Crystal  Symmetry  Functional  Remark  Result
chalcopyrite ZnGeSb2  -  PET-MAD-S 1.6 (machine-learned potential)  -  unit cell volume 455.7 Å³; number of atoms in the cell 16
CaPdO3  P6322, hexagonal  SevenNet-0 (machine-learned potential)  -  cell volume V 139.1 Å³; number of atoms in the cell 10
Sr2TaO3N  Immm, orthorhombic  r2SCAN meta-GGA  -  volume of the unit cell 205.5 Å³; number of atoms in the cell 14
BeNiS2  P42/mmc  r²SCAN+rVV10  -  unit cell volume 119.4 Å³; number of atoms in the cell 8
GaIn3N4  P-43m, cubic  SevenNet-l3i5 (machine-learned potential)  -  volume of the conventional unit cell 119.5 Å³; number of formula units Z 1
Hf2Si3Ge5  I-4m2, tetragonal  DFT (PBEsol)  -  unit-cell volume (20 atoms) 475.1 Å³
ZnRh2O4  Fd-3m  r²SCAN+rVV10  -  cell volume (56 atoms) 613.2 Å³; volume per atom 10.95 Å³
TiMo2Al  F-43m, cubic  EAM (force field)  -  unit cell volume 271.4 Å³; number of formula units Z 4; volume per atom 16.96 Å³
hexagonal zinc telluride  P63mc, hexagonal  DFT (PBEsol)  -  conventional cell volume 111.3 Å³; number of atoms in the cell 4
Ca2Zr7O16  R-3, rhombohedral  r2SCAN meta-GGA  -  unit cell volume (hexagonal axes, Z = 3) 930.8 Å³
NaYSnS4  P4122, tetragonal  r2SCAN meta-GGA  -  unit cell volume (Z = 4) 703.4 Å³; volume per atom 25.12 Å³
Pd2AlGa  P4/mmm, tetragonal  DFT-LDA  -  volume of the unit cell (4 atoms) 55.29 Å³; volume per atom 13.82 Å³
Y2Fe  I4/mcm, tetragonal  DFT (PBE)  -  conventional cell volume 288.1 Å³; number of atoms in the cell 12
AgSnGaF6  P3, trigonal  DFT-LDA  -  conventional cell volume (9 atoms) 108.3 Å³
C6H4N2O4  P21/c, monoclinic  PET-OMAD-S+D3(BJ) (machine-learned potential)  -  unit-cell volume (32 atoms) 324.1 Å³
TiPdNi2Ge2  P4mm, tetragonal  HISS  doubtful  volume of the conventional unit cell (Z = 1) 82.82 Å³; volume per atom 13.80 Å³